Calculated properties

r2SCAN gives TiPd4Pt (Cmmm) an energy above hull (E_hull) of 2 meV per atom, a cohesive energy of 5.01 eV/atom, a Fermi-level density of states of 0.48 per eV per atom, a Sommerfeld constant without mass enhancement of 6.84 mJ/(mol K²), a mass density of 12.41 g/cm³ and a formation energy E_f calculated with spin–orbit coupling (SOC) of -0.540 eV/atom.
r2SCAN gives La2CoC (Pmmn) an energy above hull (E_hull) of 76 meV per atom, a cohesive energy of 5.16 eV/atom, a Fermi-level density of states of 0.62 per eV per atom, a Sommerfeld constant without mass enhancement of 5.84 mJ/(mol K²) and a mass density of 6.27 g/cm³.
r2SCAN gives Ag3PtCl2F6 (C2/m) an energy above hull (E_hull) of 0.0 meV per atom, a cohesive energy of 3.09 eV/atom, a Fermi-level density of states of 0.48 per eV per atom, a Sommerfeld constant without mass enhancement of 13.6 mJ/(mol K²), a mass density of 5.88 g/cm³ and a formation energy E_f calculated with spin–orbit coupling (SOC) of -1.252 eV/atom.
PBEsol+DMFT gives TaW2MoN4 (Pmm2) a Sommerfeld constant of 8.256 mJ/(mol K²).
r2SCAN predicts that Y8Sn5P (I-4) has an energy above hull (E_hull) of 77 meV per atom, a cohesive energy of 4.72 eV/atom, a Fermi-level density of states of 0.62 per eV per atom, a Sommerfeld constant without mass enhancement of 20.3 mJ/(mol K²), a mass density of 5.74 g/cm³ and a formation energy E_f calculated with spin–orbit coupling (SOC) of -0.959 eV/atom.
r2SCAN+U predicts that Mg31NiO32 (Pm-3m) has a vibrational contribution to the entropy at 50 K of 6 J/(mol K), a vibrational contribution to the entropy at 100 K of 83 J/(mol K), a vibrational contribution to the entropy at 200 K of 454 J/(mol K), a vibrational contribution to the entropy at 298 K of 864 J/(mol K), a vibrational contribution to the entropy at 600 K of 1805 J/(mol K) and a vibrational contribution to the entropy at 1000 K of 2579 J/(mol K).
r2SCAN gives NaHoPd6O8 (Pm-3) an energy above hull (E_hull) of 0.0 meV per atom, a Fermi-level density of states of 0.14 per eV per atom, a Sommerfeld constant without mass enhancement of 5.4 mJ/(mol K²) and a mass density of 8.35 g/cm³.
PBEsol+DMFT predicts that Ta3WNi2 (Fmm2) has a Sommerfeld constant of 12.996 mJ/(mol K²).
r2SCAN predicts that La2MnZnN (P4/mmm) has an energy above hull (E_hull) of 2 meV per atom, a cohesive energy of 4.22 eV/atom, a Fermi-level density of states of 0.29 per eV per atom, a Sommerfeld constant without mass enhancement of 3.40 mJ/(mol K²) and a mass density of 6.43 g/cm³.
r2SCAN predicts that CaLaMg2Au4 (P4/mmm) has an energy above hull (E_hull) of 67 meV per atom, a cohesive energy of 3.59 eV/atom, a Fermi-level density of states of 0.58 per eV per atom, a Sommerfeld constant without mass enhancement of 11.04 mJ/(mol K²), a mass density of 9.62 g/cm³ and a formation energy E_f calculated with spin–orbit coupling (SOC) of -0.707 eV/atom.
r2SCAN gives AuAl2 alloyed with Ag at 3 of 7 Au positions a volume change vs. the unreacted elements of 11.0 %, a formation enthalpy ΔHf of -0.274 eV/atom and an energy relative to the lowest-energy decomposition products of 0.0092 eV/atom.
r2SCAN predicts that Mg2IrGa6 (P-3m1) has an energy above hull (E_hull) of 68 meV per atom, a cohesive energy of 3.30 eV/atom, a Fermi-level density of states of 0.27 per eV per atom, a Sommerfeld constant without mass enhancement of 5.85 mJ/(mol K²), a mass density of 7.12 g/cm³ and a formation energy E_f calculated with spin–orbit coupling (SOC) of -0.228 eV/atom.
r2SCAN predicts that Zr4GaC3 (P6_3/mmc) has an energy above hull (E_hull) of 0.0 meV per atom, a cohesive energy of 7.00 eV/atom, a Fermi-level density of states of 0.18 per eV per atom, a Sommerfeld constant without mass enhancement of 3.36 mJ/(mol K²) and a mass density of 6.48 g/cm³.
r2SCAN gives Mg4GeSi (P4/mmm) a vibrational contribution to the entropy at 50 K of 7.8 J/(mol K), a vibrational contribution to the entropy at 100 K of 40.2 J/(mol K), a vibrational contribution to the entropy at 200 K of 109.8 J/(mol K), a vibrational contribution to the entropy at 298 K of 161.4 J/(mol K), a vibrational contribution to the entropy at 600 K of 261.0 J/(mol K) and a vibrational contribution to the entropy at 1000 K of 336.6 J/(mol K).
r2SCAN gives Cr2Ir3B5 (Imm2) an energy above hull (E_hull) of 42 meV per atom, a cohesive energy of 6.21 eV/atom, a Fermi-level density of states of 0.31 per eV per atom, a Sommerfeld constant without mass enhancement of 7.3 mJ/(mol K²), a mass density of 12.24 g/cm³ and a formation energy E_f calculated with spin–orbit coupling (SOC) of -0.278 eV/atom.
PBEsol+DMFT gives 3R-Nb2CS2 a Sommerfeld constant of 3.775 mJ/(mol K²).
PBEsol+DMFT predicts that Sc2Fe2CoAl (C2/m) (-2% biaxial strain in the (100) plane) has a Sommerfeld constant of 58.746 mJ/(mol K²).
r2SCAN+rVV10 predicts that Ba2Sn2As2P (C2/m) has an energy above hull (E_hull) of 81 meV per atom, a cohesive energy of 3.80 eV/atom, a Fermi-level density of states of 0.17 per eV per atom, a Sommerfeld constant without mass enhancement of 2.80 mJ/(mol K²), a mass density of 5.59 g/cm³ and a formation energy E_f calculated with spin–orbit coupling (SOC) of -0.796 eV/atom.
r2SCAN predicts that CaMgF4 (C2/c) has a CV at 50 K of 14.4 J/(mol K), a CV at 100 K of 52.8 J/(mol K), a CV at 200 K of 105.0 J/(mol K), a CV at 298 K of 125.4 J/(mol K), a CV at 600 K of 142.8 J/(mol K) and a CV at 1000 K of 147.0 J/(mol K).
r2SCAN gives Sc3Ni (Pnma) an energy above hull (E_hull) of 0.0 meV per atom, a cohesive energy of 4.44 eV/atom, a Fermi-level density of states of 1.08 per eV per atom, a Sommerfeld constant without mass enhancement of 10.24 mJ/(mol K²) and a mass density of 3.92 g/cm³.
r2SCAN+rVV10 gives amorphous As22Ga18S60 (remark: a learned potential made the glass) a S_vib(300 K) of 3.86 k_B per atom and a zero point energy EZP of 38.9 meV per atom.
r2SCAN predicts that ScZr3Sb2 (I4mm) has a vibrational contribution to the entropy at 50 K of 21.6 J/(mol K), a vibrational contribution to the entropy at 100 K of 72.6 J/(mol K), a vibrational contribution to the entropy at 200 K of 156.0 J/(mol K), a vibrational contribution to the entropy at 298 K of 211.8 J/(mol K), a vibrational contribution to the entropy at 600 K of 313.2 J/(mol K) and a vibrational contribution to the entropy at 1000 K of 389.4 J/(mol K).
r2SCAN gives magnesium tungsten oxide (MgWO4) (P2/c) a CV at 50 K of 14.4 J/(mol K), a CV at 100 K of 40.8 J/(mol K), a CV at 200 K of 83.4 J/(mol K), a CV at 298 K of 107.4 J/(mol K), a CV at 600 K of 135.6 J/(mol K) and a CV at 1000 K of 144.0 J/(mol K). In experiments on it, the heat capacity is 109.08 J/(mol K) (298.15 K, low-temperature calorimetry).
r2SCAN gives YPtAl2 (Cmcm) an energy above hull (E_hull) of 0.0 meV per atom, a cohesive energy of 5.33 eV/atom, a Fermi-level density of states of 0.33 per eV per atom, a Sommerfeld constant without mass enhancement of 3.08 mJ/(mol K²), a mass density of 7.38 g/cm³ and a formation energy E_f calculated with spin–orbit coupling (SOC) of -1.075 eV/atom.